Task: estimate the LDA result for PrAs (Fm-3m).
Answer: heat of formation -1.51 eV/atom
In the lab, PrAs (Fm-3m) shows a formation enthalpy of -73.4 kcal/mol, or -1.59 eV/atom (NaCl structure).

Task: estimate the r²SCAN result for Ta3Nb2W3 (Immm).
Answer: stiffness coefficient c11 330 GPa, stiffness coefficient c12 199 GPa, stiffness coefficient c13 193 GPa, stiffness coefficient c22 311 GPa, stiffness coefficient c23 166 GPa and stiffness coefficient c33 332 GPa

Q: What does DSH give for GeS2 (Pna21)?
A: The calculated direct band gap is 4.207 eV.

Q: What does r2SCAN with HSE06's shift give for glassy HfO2–Ta2O5–SiO2–La2O3 (65.9 mol% HfO2, 11.8 mol% Ta2O5, 16.5 mol% SiO2, 5.9 mol% La2O3) (remark: a learned potential made the glass)?
A: The calculated Tauc optical gap is 5.242 eV and the index of refraction (n) for 633 nm light is 1.994.

Task: estimate the r2SCAN+rVV10 with HSE06 band edges result for the monoclinic SrBiO3 (10-1)/monoclinic As2Se3 (010) heterointerface.
Answer: valence band offset (SrBiO3 relative to As2Se3) -0.183 eV and conduction band offset (SrBiO3 relative to As2Se3) -1.06 eV

Q: What does BEEF-vdW give for Na2MgSnSe4 (I-4) (under an applied pressure of 1 GPa)?
A: The V/N is 29.5 Å3/atom.

Q: What does rev-vdW-DF2 give for Sn2PtS6 (C2/m)?
A: The minimum optical phonon frequency ω_min at the Γ point (imaginary modes negative) is 64.53 cm⁻¹.

Q: What does r²SCAN give for BaAu4Ge2 (C2/m)?
A: The elastic shear modulus is 20.4 GPa, the modulus of elasticity is 55.9 GPa, the Poisson's ratio is 0.37, the density ρ is 11.2 g/cc, the bulk modulus is 71.2 GPa and the universal anisotropic index is 3.4.

Task: estimate the r²SCAN result for Zr3TaC4 (Cmmm).
Answer: minimum tantalum–carbon bond distance d_min 2.27 Å and minimum zirconium–carbon bond distance d_min 2.32 Å

Q: What does r2SCAN+rVV10 give for the (01-12) Rb4CdBr6 surface (R-3c) (top layer a half-occupied layer of Rb, then Br)?
A: The surface energy averaged over both terminations is 0.30 J/m² and the mean tensile surface stress τ (in-plane average) is 0.1 N/m.

Task: estimate the r²SCAN result for Ba3Sr3Ag2Au (P-62m).
Answer: density of states at the Fermi level 0.88 per eV per atom

Task: estimate the r2SCAN+rVV10 result for SrBi3O4Cl3 (I4mm).
Answer: heat of formation -1.84 eV/atom

Task: estimate the HSE result for the hydrogen interstitial at the interface between In0.25Ga0.75N and the GaN(0001) substrate (impurity sheet density 2.85×10¹⁴ cm⁻²).
Answer: E(interstitial in GaN bulk) − E(main interface site) 0.58 eV, ΔE (interface interstitial minus main interface site) 0.00 eV and E(interstitial in In0.25Ga0.75N bulk) − E(main interface site) 0.04 eV

Task: estimate the r²SCAN result for Zr4AlN2 (Cmcm).
Answer: Zr 4d PDOS at E_F (states/eV/Zr atom) 0.54, Al 3p PDOS at E_F (states/eV/Al atom) 0.14 and N 2p PDOS at E_F (states/eV/N atom) 0.067

Task: estimate the r2SCAN-L result for silicon-I.
Answer: unit-cell edge length a 5.427 Å
Experimentally, Si (Fd-3m) has a = 5.431 Å (crystalline).

Task: estimate the r2SCAN+rVV10 result for Hg2OsCl8 (C2/m).
Answer: number of electrons in occupied 5d states per Hg atom 9.9, DOS-weighted average of E − E_VBM over occupied Hg 5d states -5.91 eV, number of electrons in occupied 5d states per Os atom 6.0, DOS-weighted average of E − E_VBM over occupied Os 5d states -2.94 eV, number of electrons in occupied 3p states per Cl atom 5.4 and DOS-weighted average of E − E_VBM over occupied Cl 3p states -2.59 eV